First-principles data

DFT (r2SCAN) gives Zr$_{4}$NiP [P4/mcc] an electron phonon coupling lambda of 0.58, a three lowest branches share of lambda of 21 %, a superconducting temperature of 2.4 K, a superconducting temperature anisotropic of 2.4 K, a superconducting temperature by McMillan's formula of 2.7 K and a superconducting temperature by Allen and Dynes formula of 2.8 K.
r2SCAN+rVV10 predicts that PbHgNpCl$_{6}$ [P$\bar{3}$1c] has an energy of formation of -1.6 eV/atom.
DFT (r2SCAN) predicts that V2RuBaO8 [C2/m] has a field gradient Vzz (Ba) of -14.8 ×10²¹ V/m², a field gradient's asymmetry (Ba) of 0.21, a quadrupole coupling size (Ba) of 84.5 MHz, a highest NQR line (Ba) of 42.6 MHz, a field gradient Vzz (Ru) of 16.3 ×10²¹ V/m² and a field gradient's asymmetry (Ru) of 0.19.
a search for other structures (r2SCAN, from learned potentials' guesses) gives SrCa$_{2}$Mg [P4mm] a height above the crystal of the lowest other structure that a search finds of 1 meV per atom.
G0W0+BSE gives ZrMoWO8 [Cm] a binding energy of the lowest direct exciton of 0.849 eV and a refractive index at 589 nm with excitons of 2.033.
vdW-DF3-opt1 gives Mg$_{2}$Si$_{2}$PSbAs$_{2}$ [C2] a calculated band gap of 1.0 eV.
BLYP gives NaLi2WF6 [R-3] (remark: doubtful: it includes the strain energy of another functional's geometry) an energy of formation of -2.5 eV/atom.
hybrid DFT (HSE06) predicts that Cd$_{2}$Be$_{2}$SSe$_{3}$ [Amm2] has a lowest optical phonon at the zone centre (negative if imaginary) of 46.61 cm⁻¹.
hybrid DFT (HSE06) predicts that a Cl–Mg defect pair (ClO–MgCu) in cuprite copper(I) oxide (remark: Cl_O–Mg_Cu can rearrange into a lower defect; the host may rearrange around Cl_O(-1); the host may rearrange around Mg_Cu(-1)) has a binding energy (positive if they attract) (Fermi level at the conduction band's bottom) of 0.51 eV.
DFT (r2SCAN) predicts that Ti$_{5}$TaCo$_{4}$ [P4/mmm] has a permittivity at 633 nm (ε1) of 8.4 and a permittivity at 633 nm (ε2) of 20.
DFT (r2SCAN) gives ZrCrB$_{4}$ [Cmmm] an elastic constant (C11) of 612 GPa, an elastic constant (C12) of 72.4 GPa, an elastic constant (C13) of 104 GPa, an elastic constant (C22) of 592 GPa, an elastic constant (C23) of 112 GPa and an elastic constant (C33) of 455 GPa.
DFT (r2SCAN) predicts that double perovskite Sr$_{2}$GdNbO$_{6}$ has a mean electron mass of 0.92 m_e.